DFT results

Q: What does HSE give for Ruddlesden–Popper Cs2PbBr4?
A: The computed smallest direct gap is 2.75 eV.